Computed values

PBEsol, from the optical spectrum predicts that Ca₅GeSi₂ [I4/mcm] (wavelength: 555, thickness: 200) has a plasma energy of the free electrons of 1.18 eV.